Simulation summary

| crystal | symmetry | system | functional | remark | result |
|---|---|---|---|---|---|
| ZrO<sub>2</sub> | P4<sub>2</sub>/nmc | interstitial tantalum atom (Ta<sub>i</sub>) | r²SCAN with HSE06 band edges | further charges may be stable | E<sub>ZPL</sub> (hole capture, initial charge +3) 3.31 eV; ⟨ħω⟩ (h⁺ capture, initial q = +3) 62 meV |
| Sc<sub>2</sub>In<sub>4</sub>O<sub>9</sub> | P-3c1 | nitrogen incorporated on the oxygen sublattice (NO), site 12g at 0.04 0.36 0.92 | r²SCAN with HSE06 band edges | further charges may be stable | E<sub>ZPL</sub> (hole capture, initial charge -1) 2.17 eV; relaxation energy for hole capture in charge state -1 0.89 eV; ⟨ħω⟩ (h⁺ capture, initial q = -1) 53 meV; S (Huang–Rhys, lower bound) for h⁺ capture at q = -1 16.6; classical energy barrier for hole capture by multiphonon emission at charge -1 0.46 eV; emission peak energy for radiative hole capture in charge state -1 1.28 eV |
| Rb<sub>3</sub>GePSe<sub>7</sub> | P-1 | germanium monovacancy (VGe) | r²SCAN+rVV10 with HSE06 band edges | further charges may be stable | E<sub>ZPL</sub> (hole capture, initial charge -2) 1.47 eV; relaxation energy for hole capture in charge state -2 0.43 eV; ⟨ħω⟩ (h⁺ capture, initial q = -2) 12 meV; S (Huang–Rhys, lower bound) for h⁺ capture at q = -2 36.4; classical energy barrier for hole capture by multiphonon emission at charge -2 0.63 eV; emission peak energy for radiative hole capture in charge state -2 1.04 eV |
| Mg<sub>2</sub>Si<sub>2</sub>AsP<sub>3</sub> | C2 | silicon monovacancy (VSi) | r²SCAN with HSE06 band edges | further charges may be stable | ZPL position for electron capture by a center of charge +1 1.11 eV; relaxation energy E<sub>rel</sub> (electron capture, initial charge +1) 0.61 eV; mean phonon energy E<sub>ph</sub> for capture of an electron by the +1 charge state 26 meV; Huang–Rhys factor (lower bound) for electron capture in the +1 charge state 23.2; classical energy barrier to non-radiative electron capture by the defect in charge state +1 0.10 eV; vertical emission energy for radiative electron capture by the +1 state 0.50 eV |
| CaF2 | Fm-3m | Sc on Ca's site | HSE06 | - | E<sub>ZPL</sub> (hole capture, initial charge 0) 7.58 eV; relaxation energy for hole capture in charge state 0 1.80 eV; ⟨ħω⟩ (h⁺ capture, initial q = 0) 49 meV; S (Huang–Rhys, lower bound) for h⁺ capture at q = 0 36.6; classical energy barrier for hole capture by multiphonon emission at charge 0 4.64 eV; emission peak energy for radiative hole capture in charge state 0 5.78 eV |
| MgGa<sub>2</sub>O<sub>4</sub> | P4<sub>1</sub>22 | magnesium monovacancy (VMg) | r²SCAN with HSE06 band edges | - | ZPL position for electron capture by a center of charge -1 2.42 eV; relaxation energy E<sub>rel</sub> (electron capture, initial charge -1) 1.20 eV; mean phonon energy E<sub>ph</sub> for capture of an electron by the -1 charge state 59 meV; Huang–Rhys factor (lower bound) for electron capture in the -1 charge state 20.3; classical energy barrier to non-radiative electron capture by the defect in charge state -1 0.31 eV; vertical emission energy for radiative electron capture by the -1 state 1.22 eV |
| Au<sub>2</sub>(Se<sub>2</sub>O<sub>5</sub>)(SeO<sub>3</sub>)<sub>2</sub> | C2/c | oxygen monovacancy (VO), site 8f at 0.13 0.05 0.75 | r²SCAN with HSE06 band edges | further charges may be stable | E<sub>ZPL</sub> (hole capture, initial charge 0) 1.62 eV; relaxation energy for hole capture in charge state 0 0.51 eV; ⟨ħω⟩ (h⁺ capture, initial q = 0) 58 meV; classical energy barrier for hole capture by multiphonon emission at charge 0 0.60 eV; emission peak energy for radiative hole capture in charge state 0 1.11 eV; luminescence band width at 300 K for capture of a hole by the defect with charge 0 0.45 eV |
| antifluorite Na<sub>2</sub>Se | - | native selenium interstitial (Se<sub>i</sub>) | r²SCAN+rVV10 with HSE06 band edges | further charges may be stable | E<sub>ZPL</sub> (hole capture, initial charge -1) 2.34 eV; relaxation energy for hole capture in charge state -1 1.42 eV; emission peak energy for radiative hole capture in charge state -1 0.91 eV; luminescence band width at 300 K for capture of a hole by the defect with charge -1 0.64 eV |
| Cu$_2$B$_2$SeS$_3$ | No. 5 | holmium-for-copper substitution | r²SCAN with HSE06 band edges | further charges may be stable | E<sub>ZPL</sub> (hole capture, initial charge +1) 1.49 eV; relaxation energy for hole capture in charge state +1 0.80 eV; ⟨ħω⟩ (h⁺ capture, initial q = +1) 28 meV; S (Huang–Rhys, lower bound) for h⁺ capture at q = +1 28.0; classical energy barrier for hole capture by multiphonon emission at charge +1 0.15 eV; emission peak energy for radiative hole capture in charge state +1 0.69 eV |
| RbSmO<sub>2</sub> | R-3m | antisite rubidium on the samarium sublattice (RbSm) | r²SCAN with HSE06 band edges | further charges may be stable | ZPL position for electron capture by a center of charge -1 3.38 eV; relaxation energy E<sub>rel</sub> (electron capture, initial charge -1) 0.99 eV; mean phonon energy E<sub>ph</sub> for capture of an electron by the -1 charge state 34 meV; Huang–Rhys factor (lower bound) for electron capture in the -1 charge state 29.2; classical energy barrier to non-radiative electron capture by the defect in charge state -1 1.45 eV; vertical emission energy for radiative electron capture by the -1 state 2.39 eV |
| CdZnSe2 | Pmn21 | Se on Cd's site | r²SCAN+rVV10 with HSE06 band edges | further charges may be stable | E<sub>ZPL</sub> (hole capture, initial charge -2) 1.46 eV; relaxation energy for hole capture in charge state -2 0.48 eV; ⟨ħω⟩ (h⁺ capture, initial q = -2) 14 meV; S (Huang–Rhys, lower bound) for h⁺ capture at q = -2 35.5; classical energy barrier for hole capture by multiphonon emission at charge -2 0.49 eV; emission peak energy for radiative hole capture in charge state -2 0.98 eV |
| MgGeTeO<sub>6</sub> | P-31c | tellurium monovacancy (VTe) | r²SCAN with HSE06 band edges | further charges may be stable | E<sub>ZPL</sub> (hole capture, initial charge -1) 2.73 eV; relaxation energy for hole capture in charge state -1 1.61 eV; ⟨ħω⟩ (h⁺ capture, initial q = -1) 28 meV; S (Huang–Rhys, lower bound) for h⁺ capture at q = -1 57.0; classical energy barrier for hole capture by multiphonon emission at charge -1 0.20 eV; emission peak energy for radiative hole capture in charge state -1 1.13 eV |
| BeSiAsP | Cc | nickel incorporated on the beryllium sublattice (NiBe) | r²SCAN with HSE06 band edges | - | E<sub>ZPL</sub> (hole capture, initial charge -1) 1.10 eV; relaxation energy for hole capture in charge state -1 0.14 eV; ⟨ħω⟩ (h⁺ capture, initial q = -1) 36 meV; S (Huang–Rhys, lower bound) for h⁺ capture at q = -1 4.0; classical energy barrier for hole capture by multiphonon emission at charge -1 1.59 eV; emission peak energy for radiative hole capture in charge state -1 0.96 eV |
| Ga<sub>2</sub>TeS<sub>4</sub> | I4/m | bromine incorporated on the sulfur sublattice (BrS) | r²SCAN+rVV10 with HSE06 band edges | further charges may be stable | E<sub>ZPL</sub> (hole capture, initial charge 0) 1.54 eV; relaxation energy for hole capture in charge state 0 0.88 eV; ⟨ħω⟩ (h⁺ capture, initial q = 0) 23 meV; S (Huang–Rhys, lower bound) for h⁺ capture at q = 0 38.1; classical energy barrier for hole capture by multiphonon emission at charge 0 0.12 eV; emission peak energy for radiative hole capture in charge state 0 0.66 eV |
| β-Bi<sub>2</sub>Ti<sub>4</sub>O<sub>11</sub> | - | titanium monovacancy (VTi), site 4i at 0.12 0 0.53 | r²SCAN with HSE06 band edges | By its imaginary polar vibration the perfect crystal would distort at 0 K, and these numbers are for the undistorted form | ZPL position for electron capture by a center of charge 0 2.30 eV; relaxation energy E<sub>rel</sub> (electron capture, initial charge 0) 1.35 eV; mean phonon energy E<sub>ph</sub> for capture of an electron by the 0 charge state 90 meV; classical energy barrier to non-radiative electron capture by the defect in charge state 0 0.17 eV; vertical emission energy for radiative electron capture by the 0 state 0.95 eV; 300 K emission peak width (FWHM) for capture of a CBM electron by the 0 charge state 0.85 eV |
| C<sub>18</sub>H<sub>18</sub>Br<sub>2</sub>N<sub>2</sub> | P2<sub>1</sub>/c | phosphorus incorporated on the nitrogen sublattice (PN) | r²SCAN+rVV10 with HSE06 band edges | Its formation energy is below zero at every Fermi level, so either the crystal takes up this defect in bulk, or a competing phase that would limit it isn't listed | ZPL position for electron capture by a center of charge +2 3.57 eV; relaxation energy E<sub>rel</sub> (electron capture, initial charge +2) 0.63 eV; mean phonon energy E<sub>ph</sub> for capture of an electron by the +2 charge state 57 meV; vertical emission energy for radiative electron capture by the +2 state 2.94 eV; 300 K emission peak width (FWHM) for capture of a CBM electron by the +2 charge state 0.50 eV |
| ordered Hf<sub>0.25</sub>Ti<sub>0.75</sub>O<sub>2</sub> | P-1 | chlorine incorporated on the oxygen sublattice (ClO), site 2i at 0.42 0.63 0.65 | r²SCAN with HSE06 band edges | further charges may be stable | E<sub>ZPL</sub> (hole capture, initial charge 0) 3.52 eV; relaxation energy for hole capture in charge state 0 0.53 eV; ⟨ħω⟩ (h⁺ capture, initial q = 0) 81 meV; S (Huang–Rhys, lower bound) for h⁺ capture at q = 0 6.6; classical energy barrier for hole capture by multiphonon emission at charge 0 4.20 eV; emission peak energy for radiative hole capture in charge state 0 2.99 eV |
| KTaS<sub>5</sub> | P2<sub>1</sub>/c | arsenic incorporated on the sulfur sublattice (AsS), site 4e at 0.45 0.08 0.05 | r²SCAN with HSE06 band edges | - | ZPL position for electron capture by a center of charge 0 1.25 eV; relaxation energy E<sub>rel</sub> (electron capture, initial charge 0) 0.59 eV; mean phonon energy E<sub>ph</sub> for capture of an electron by the 0 charge state 23 meV; Huang–Rhys factor (lower bound) for electron capture in the 0 charge state 25.5; classical energy barrier to non-radiative electron capture by the defect in charge state 0 0.18 eV; vertical emission energy for radiative electron capture by the 0 state 0.66 eV |
| LiTlNd<sub>2</sub>Mo<sub>4</sub>O<sub>16</sub> | C2/c | zirconium incorporated on the neodymium sublattice (ZrNd) | r²SCAN with HSE06 band edges | further charges may be stable | E<sub>ZPL</sub> (hole capture, initial charge 0) 2.98 eV; relaxation energy for hole capture in charge state 0 1.16 eV; ⟨ħω⟩ (h⁺ capture, initial q = 0) 75 meV; classical energy barrier for hole capture by multiphonon emission at charge 0 0.72 eV; emission peak energy for radiative hole capture in charge state 0 1.83 eV; luminescence band width at 300 K for capture of a hole by the defect with charge 0 0.73 eV |
| Lu<sub>2</sub>Si<sub>2</sub>O<sub>7</sub> | C2/m | magnesium incorporated on the lutetium sublattice (MgLu) | HSE06 | further charges may be stable | ZPL position for electron capture by a center of charge 0 5.61 eV; relaxation energy E<sub>rel</sub> (electron capture, initial charge 0) 1.42 eV; mean phonon energy E<sub>ph</sub> for capture of an electron by the 0 charge state 71 meV; Huang–Rhys factor (lower bound) for electron capture in the 0 charge state 19.9; classical energy barrier to non-radiative electron capture by the defect in charge state 0 3.08 eV; vertical emission energy for radiative electron capture by the 0 state 4.19 eV |
| LaAlO3 | Cmcm | La vacancy, site 4a at 0 0 0 | r²SCAN with HSE06 band edges | - | ZPL position for electron capture by a center of charge -2 3.68 eV; relaxation energy E<sub>rel</sub> (electron capture, initial charge -2) 1.35 eV; mean phonon energy E<sub>ph</sub> for capture of an electron by the -2 charge state 55 meV; Huang–Rhys factor (lower bound) for electron capture in the -2 charge state 24.6; classical energy barrier to non-radiative electron capture by the defect in charge state -2 1.00 eV; vertical emission energy for radiative electron capture by the -2 state 2.33 eV |
| Zn3TeSe2 | Cc | Te on Zn's site, site 4a at 0.03 0.41 0.02 | r²SCAN+rVV10 with HSE06 band edges | - | ZPL position for electron capture by a center of charge +1 1.33 eV; relaxation energy E<sub>rel</sub> (electron capture, initial charge +1) 0.39 eV; mean phonon energy E<sub>ph</sub> for capture of an electron by the +1 charge state 18 meV; classical energy barrier to non-radiative electron capture by the defect in charge state +1 0.56 eV; vertical emission energy for radiative electron capture by the +1 state 0.94 eV; 300 K emission peak width (FWHM) for capture of a CBM electron by the +1 charge state 0.34 eV |